triclinic C20H14CuN10O14S4 in P-1 by r2SCAN+rVV10 → electric field gradient V_zz at Cu -12.4 ×10²¹ V/m², EFG asymmetry parameter η at the Cu site 0.13, magnitude of the Cu quadrupole coupling constant 66.0 MHz, Cu NQR frequency ν_NQR (highest line) 33.1 MHz
glassy silicon calcium aluminum oxynitride (Si0.58Ca0.37Al0.05O0.737N0.579) by r2SCAN+rVV10 (remark: a learned potential made the glass) → harmonic c_V at 100 K 0.253 J g⁻¹ K⁻¹, harmonic c_V at 150 K 0.404 J g⁻¹ K⁻¹, harmonic c_V at 200 K 0.528 J g⁻¹ K⁻¹, harmonic c_V at 250 K 0.629 J g⁻¹ K⁻¹, harmonic c_V at 300 K 0.711 J g⁻¹ K⁻¹, harmonic c_V at 400 K 0.829 J g⁻¹ K⁻¹
triclinic K2Ca4Si8O21 in P-1 by r2SCAN with spin–orbit coupling → VB spin splitting 0.00 meV, spin-splitting parameter α of the valence band 0.00 eV Å, conduction-electron spin splitting 0.00 meV, coefficient α of the linear-in-k spin splitting in the conduction band 0.00 eV Å
trigonal CsPuMo2O8 in P-3m1 by r2SCAN → calculated band gap 0.77 eV